Computed values

| compound | symmetry | method | result |
|---|---|---|---|
| CuNiS<sub>4</sub> | C2/c, #15 | r²SCAN+rVV10 | hydrostatic bulk modulus 13.0 GPa |
| EuMn<sub>2</sub>Sb<sub>2</sub> | P-3m1, #164 | r²SCAN+rVV10 | DOS at E<sub>F</sub> 0.12 per eV per atom |